Formula	Symmetry	System	Theory	Work function [eV]
(110)-oriented Sc₂TaRu₃ surface	Cmmm, #65	half a layer of Sc termination above Ru and Ta	DFT-r2SCAN	3.69
(201̄)-oriented ScZr₅N₄ surface	C2/m, #12	half a layer of Zr termination above Zr and 2 N	DFT-r2SCAN	3.63
(101)-oriented Er₆Cu₂Al surface	Immm, #71	-	DFT-r2SCAN	3.56
TiW5	Cmmm	(010) surface, ending in 2 W over 2 W	DFT-r2SCAN	4.07
W4B3	-	(010) film, about 8 Å thick	vdW-DF3-opt1	4.89
Hf2Ni2Sn	P42/mnm	(112) surface, no spin	DFT-r2SCAN	4.01
(110)-oriented La₂YB₁₀O₁₉ surface	C2, #5	B termination above 3 O	DFT-r2SCAN	3.07
(0001)-oriented Fe₆Al₂B surface	P6̄2m, #189	Fe₃Al₂ termination above Fe₃B	DFT-r2SCAN	4.14
tetragonal Mo5Si3	I4/mcm	(110) surface, ending in 2 Mo over Si	DFT-r2SCAN	4.50
Na4Si23	Pm-3n	(110) surface, ending in Na (out of NaSi) over 2 Si	DFT-r2SCAN	3.63
TlMo3Se3	P63/m	(11-20) surface, ending in Se (out of MoSe) over Se, Mo (out of MoSe) and Se	DFT-r2SCAN	4.10
(001)-oriented CaIrO₄ surface	P2₁, #4	Ca termination above 2 O	DFT-r2SCAN	3.18
(101̄1)-oriented Sc₄PtAg₂In surface	R3̄m, #166	half a layer of In termination above Sc	DFT-r2SCAN	3.66
(010)-oriented Cu₂Zn₃ surface	Fdd2, #43	t_film = 9.2 Å	HSEsol	4.41
Ga-1212 (Sr₂YCu₂GaO₇)	-	(310) surface plane, Cu termination above SrO₂	DFT-r2SCAN	4.63
PdCu4	C2/m	(010) surface, 7.3 Å film	DFT-r2SCAN	4.57
(101̄0)-oriented Ta₄W₅ surface	P3̄m1, #164	t_film = 15.7 Å	DFT-PBEsol	4.19
Ba5Pd4S	P-4m2	(001) surface	DFT-r2SCAN	2.06
B2 RhGa	Pm-3m	(211) surface	DFT-r2SCAN	4.70
Zr4Co2In4Sn	P2/m	(100) surface, ending in In over Zr	DFT-r2SCAN	4.59
(041)-oriented Sc₅Re₂C₇ surface	Cmmm, #65	-	DFT-r2SCAN	3.40
(031)-oriented Y₂ThIr surface	Pnma, #62	-	DFT-r2SCAN	3.35
(001)-oriented Ti₂NbBi surface	P4₂/mmc, #131	-	DFT-r2SCAN	3.66
(100)-oriented Ti₅Mn₄Fe surface	P4/mmm, #123	Mn₄Fe termination above 5 Ti	DFT-r2SCAN	3.66
(101)-oriented CaIrGe₃ surface	I4mm, #107	Ca termination above Ge	DFT-r2SCAN	2.80
diniobium carbide (Nb₂C)	P3̄m1, #164	(101̄0) surface plane, t_film = 5.4 Å	DFT (LDA)	3.68
(101̄)-oriented Y₆AsP₂Te₃ surface	C2/m, #12	3 Y termination above AsP₂Te₃	r²SCAN+rVV10	3.06
HfMoGe	Pnma	(001) surface, 16.5 Å film	DFT-HSE06	4.39
Sc3Zr2In3	Immm	(114) surface	DFT-r2SCAN	3.97
Ni3P	I-4	(101) surface, ending in half a plane of Ni over Ni and NiP	DFT-r2SCAN	4.85
(111)-oriented Li₂SiSb surface	P4/mmm, #123	-	DFT-r2SCAN	3.95
YRu4P2	P42/mnm	(001) surface, 7.5 Å film	DFT-HSE06	4.17